GGA-PBEsol run on cubic UNi₄Sn (F4̄3m, #216) finished: density of states within about 0.4 eV of the Fermi level = 1.877 states/eV per atom
r²SCAN run on monoclinic Zr₃Ni₂Si₄ (C2/m, #12) finished: resistivity times mean free path along worst axis = 30.8 ×10⁻¹⁶ Ω m²
r²SCAN run on tetragonal TiTaPt₆ (P4/mmm, #123) finished: energy of formation = -0.76 eV per atom
r²SCAN run on hexagonal MoFeP₂ (P6₃/mmc, #194) finished: Neel temperature = 368 K, mean field temperature = 580 K, magnon bandwidth = 323 meV
r²SCAN run on hexagonal Ti₆CoSn₂ (P6̄2m, #189) finished: electrons per atom (filled shells, Ti 3d) = 2.9, band centre from the Fermi level (filled shells, Ti 3d) = -1.44 eV, electrons per atom (filled shells, Co 3d) = 7.9, band centre from the Fermi level (filled shells, Co 3d) = -2.34 eV, electrons per atom (filled shells, Sn 5s) = 1.4, band centre from the Fermi level (filled shells, Sn 5s) = -8.06 eV
r2SCAN+rVV10 shifted to the HSE06 gap run on triclinic CsPa₂Cl₈ (P1̄, #2) finished: calculated onset above band gap = 0.00 eV
r2SCAN + SOC run on β-PbO2 (P42/mnm) (remark: The undoped crystal's own electrons and holes change the coefficient by 10 μV/K or more up to 10²⁰ per cm³ at 300 K, up to 10²¹ at 600 K and up to 10²¹ at 900 K, and the second set's often at heavier doping and lower temperature too. Those values, of which some even have their sign reversed, hang on the overlap, and on giving electrons and holes the same relaxation time. r2SCAN can close a real gap. HSE06 gives these bands a gap of 0.07 eV) finished: undoped conductivity over relaxation time (300 K) = 9.3 ×10¹⁸ per Ω m s, undoped conductivity over relaxation time (600 K) = 15 ×10¹⁸ per Ω m s, undoped conductivity over relaxation time (900 K) = 21 ×10¹⁸ per Ω m s
r2SCAN+rVV10 run on orthorhombic Sr₃GaP₃ (Pnma, #62) finished: field gradient Vzz (Ga) = -3.81 ×10²¹ V/m², field gradient's asymmetry (Ga) = 0.54, quadrupole coupling size (Ga) = 15.8 MHz, highest NQR line (Ga) = 8.25 MHz
HISS run on rhombohedral La₂NiTiO₆(112̄0) slab (R3̄, #148), 8.3 Å film (remark: not the ground state) finished: surface electron affinity = 2.21 eV
r²SCAN run on tetragonal Ti₂Ni₉In (P4/mmm, #123) finished: site moments (Ti) = -0.05 μB
r2SCAN with HSE06 band edges run on tetragonal LaYZn₂As₂O₂ (P4mm, #99), vacant As site, site 1a at 0 0 0.46, in the growth that favours it most finished: formation energy with Fermi level at valence band top (charge +1) = 0.55 eV, formation energy with Fermi level at valence band top (charge 0) = 1.66 eV, formation energy with Fermi level at valence band top (charge -1) = 2.83 eV, formation energy with Fermi level at valence band top (charge -2) = 4.03 eV, formation energy with Fermi level at valence band top (charge -3) = 5.38 eV
LDA run on monoclinic C₆H₁₂N₂S₄Sn (C2/c, #15) (remark: doubtful: it relaxed to a cell whose proportions differ from the given one's by over 8%) finished: energy of formation = -0.28 eV per atom
r2SCAN+U run on monoclinic Ca₄FeO₅ (C2/m, #12) finished: hole mass (at 5° from the normal to the ab plane) = 20 m_e, hole mass (along b) = 31 m_e
G0W0 from r2SCAN run on orthorhombic PdAu₄In₂ (Cmmm, #65) finished: lifetime of electrons at 2 eV by G0W0 = 12.2 fs, inelastic mean free path of electrons at 2 eV by G0W0 = 13.7 nm, inelastic mean free path of electrons at 5 eV by G0W0 = 3.6 nm, lifetime of holes at 2 eV by G0W0 = 13.2 fs, inelastic mean free path of holes at 2 eV by G0W0 = 3.4 nm
TM run on Ge₃Te₄, (001)-cut slab, about 12 Å thick, with S for the outermost Te finished: work function = 5.13 eV
r²SCAN run on orthorhombic K₂ZnSn (Cmcm, #63) finished: volume = 35.5 Å³ per atom
r²SCAN run on monoclinic Ca₂PdGa (P2₁/m, #11) finished: electrons per atom (filled shells, Pd 4d) = 9.5, band centre from the Fermi level (filled shells, Pd 4d) = -3.16 eV, electrons per atom (filled shells, Ga 4s) = 1.6, band centre from the Fermi level (filled shells, Ga 4s) = -6.19 eV, electrons per atom (filled shells, Ga 4p) = 3.0, band centre from the Fermi level (filled shells, Ga 4p) = -1.79 eV
LDA run on trigonal Si₇C₅ (P31m, #157) finished: bulk modulus = 192 GPa
r²SCAN run on hexagonal Au₅Cd (P6̄2m, #189) finished: resistivity at 300 K = 5.5 μΩ cm
MS0 run on tetragonal HfNi₂Si₂ (I4/mmm, #139) finished: calculated band gap = 0.00 eV
r2SCAN+rVV10 run on triclinic C₁₈H₂₄N₂O₄Pd (P1̄, #2) finished: hole mass (at 3° from b) = 19 m_e
r2SCAN + SOC run on monoclinic NH₄Au(SCN)₂ (C2/c, #15) finished: r2SCAN gap with the coupling = 2.66 eV
r2SCAN and HSE06 run on marcasite LiO₂ finished: highest polar longitudinal frequency = 577 cm-1
GGA-PBEsol run on NaMgP (P4/nmm) finished: highest zone-centre vibration of the computed cell = 359.3 cm⁻¹